## K2Ca6Si4O15 in P2/c, V_O center, site 4g at 0.29 0.49 0.99, in the growth that favours it most
r2SCAN with HSE06 band edges results
remark: further charges may be stable
formation energy with Fermi level in mid gap: 0.43 eV

## Cd3ZnS4 in P-43m, F on S's site, in the growth that favours it most
r2SCAN with HSE06 band edges results
formation energy with Fermi level in mid gap: 0.28 eV

## Li4P2S6 in P-3m1, Li vacancy, site 6h at 0.33 0 0.5, in the growth that favours it most
r2SCAN with HSE06 band edges results
remark: further charges may be stable
formation energy with Fermi level in mid gap: -0.36 eV

## ordered Cd0.5Zn0.5S in P-4m2, Li_Zn center, in the growth that favours it most
r2SCAN with HSE06 band edges results
remark: further charges may be stable
formation energy with Fermi level in mid gap: 0.13 eV